First-principles data

| Crystal | Symmetry | Theory | Result |
|---|---|---|---|
| Al$_{5}$AuPtCa | No. 44 | r2SCAN meta-GGA | zz component of the Ca electric-field-gradient tensor in its principal axis system 3.68 ×10²¹ V/m²; asymmetry parameter η of the Ca EFG tensor 0.18; magnitude of C$_{Q}$(Ca) 3.63 MHz; position of the highest-frequency peak in the calcium NQR spectrum 0.776 MHz |
| CuMg2TeO6 | P1 | r2SCAN+U | zz component of the Cu electric-field-gradient tensor in its principal axis system -21.8 ×10²¹ V/m²; asymmetry parameter η of the Cu EFG tensor 0.11; magnitude of C$_{Q}$(Cu) 116 MHz; position of the highest-frequency peak in the copper NQR spectrum 58.1 MHz; zz component of the Te electric-field-gradient tensor in its principal axis system -7.92 ×10²¹ V/m²; asymmetry parameter η of the Te EFG tensor 0.15 |
| SrAgGe2O6 | C2/c | r2SCAN meta-GGA | zz component of the Ge electric-field-gradient tensor in its principal axis system -8.76 ×10²¹ V/m²; asymmetry parameter η of the Ge EFG tensor 0.13; magnitude of C$_{Q}$(Ge) 41.5 MHz; position of the highest-frequency peak in the germanium NQR spectrum 6.91 MHz |
| Ca$_{3}$P | No. 11 | r2SCAN+rVV10 | zz component of the P electric-field-gradient tensor in its principal axis system -2.81 ×10²¹ V/m² |
| In$_{9}$Mg$_{2}$Ca$_{3}$ | No. 71 | r2SCAN meta-GGA | zz component of the Mg electric-field-gradient tensor in its principal axis system 0.28 ×10²¹ V/m²; asymmetry parameter η of the Mg EFG tensor 0.34; magnitude of C$_{Q}$(Mg) 1.33 MHz; position of the highest-frequency peak in the magnesium NQR spectrum 0.391 MHz |
| TlAuI3 | C2/m | r2SCAN+rVV10 | zz component of the Tl electric-field-gradient tensor in its principal axis system -6.82 ×10²¹ V/m²; asymmetry parameter η of the Tl EFG tensor 0.38 |
| Ag$_{4}$Br$_{3}$Cl$_{2}$ | No. 15 | r2SCAN+rVV10 | zz component of the Cl electric-field-gradient tensor in its principal axis system 10.1 ×10²¹ V/m²; asymmetry parameter η of the Cl EFG tensor 0.81; magnitude of C$_{Q}$(Cl) 19.9 MHz; position of the highest-frequency peak in the chlorine NQR spectrum 11.0 MHz |
| C$_{16}$H$_{10}$F$_{4}$O$_{2}$S$_{2}$ | No. 15 | r2SCAN+rVV10 | zz component of the O electric-field-gradient tensor in its principal axis system -17.6 ×10²¹ V/m²; asymmetry parameter η of the O EFG tensor 0.25; magnitude of C$_{Q}$(O) 10.9 MHz; position of the highest-frequency peak in the oxygen NQR spectrum 3.22 MHz; zz component of the S electric-field-gradient tensor in its principal axis system 15.5 ×10²¹ V/m²; asymmetry parameter η of the S EFG tensor 0.46 |
| Fe$_{2}$Y$_{3}$Ge$_{3}$ | No. 63 | r2SCAN meta-GGA | zz component of the Fe electric-field-gradient tensor in its principal axis system 1.64 ×10²¹ V/m²; asymmetry parameter η of the Fe EFG tensor 0.58 |
| In$_{3}$AgSe$_{5}$ | No. 1 | r2SCAN+rVV10 | zz component of the Ag electric-field-gradient tensor in its principal axis system 6.54 ×10²¹ V/m²; asymmetry parameter η of the Ag EFG tensor 0.34 |
| LaNi2Al2 | P4/nmm | r2SCAN meta-GGA | zz component of the La electric-field-gradient tensor in its principal axis system 2.57 ×10²¹ V/m²; asymmetry parameter η of the La EFG tensor 0.00; magnitude of C$_{Q}$(La) 12.8 MHz; position of the highest-frequency peak in the lanthanum NQR spectrum 2.74 MHz |
| NH4CuPO4·H2O | P21/c | r2SCAN+U+rVV10 | zz component of the N electric-field-gradient tensor in its principal axis system 0.59 ×10²¹ V/m²; asymmetry parameter η of the N EFG tensor 0.75; magnitude of C$_{Q}$(N) 0.289 MHz; position of the highest-frequency peak in the nitrogen NQR spectrum 0.271 MHz; zz component of the Cu electric-field-gradient tensor in its principal axis system -15.5 ×10²¹ V/m²; asymmetry parameter η of the Cu EFG tensor 0.26 |
| GaNi$_{12}$As$_{3}$ | No. 123 | r2SCAN meta-GGA | zz component of the Ga electric-field-gradient tensor in its principal axis system 0.02 ×10²¹ V/m² |
| Ba2Ag3Ga4Sn | P-4m2 | r2SCAN meta-GGA | zz component of the Ba electric-field-gradient tensor in its principal axis system -3.89 ×10²¹ V/m²; asymmetry parameter η of the Ba EFG tensor 0.85; magnitude of C$_{Q}$(Ba) 22.2 MHz; position of the highest-frequency peak in the barium NQR spectrum 12.4 MHz; zz component of the Sn electric-field-gradient tensor in its principal axis system -10.5 ×10²¹ V/m²; asymmetry parameter η of the Sn EFG tensor 0.00 |
| Ca2Rh6B | Fm-3m | r2SCAN meta-GGA | zz component of the Ca electric-field-gradient tensor in its principal axis system 0.00 ×10²¹ V/m²; zz component of the Rh electric-field-gradient tensor in its principal axis system -6.03 ×10²¹ V/m²; asymmetry parameter η of the Rh EFG tensor 0.00; zz component of the B electric-field-gradient tensor in its principal axis system 0.00 ×10²¹ V/m² |
| Ga$_{2}$Cr$_{4}$CN | No. 164 | r2SCAN meta-GGA | zz component of the Ga electric-field-gradient tensor in its principal axis system -12.5 ×10²¹ V/m²; asymmetry parameter η of the Ga EFG tensor 0.17; magnitude of C$_{Q}$(Ga) 51.7 MHz; position of the highest-frequency peak in the gallium NQR spectrum 26.0 MHz; zz component of the C electric-field-gradient tensor in its principal axis system 0.29 ×10²¹ V/m²; asymmetry parameter η of the C EFG tensor 0.23 |